DFT results

According to PBEsol, tetragonal ordered Sc0.5Al0.5N (space group P-4m2) has a ΔEf of -1.5 eV per atom.